[r2SCAN] AlV2C MAX phase, +4.5% [1-100] uniaxial strain, lateral dimensions fixed: lowest zone-center optical phonon frequency (negative if imaginary) = 105.6 cm⁻¹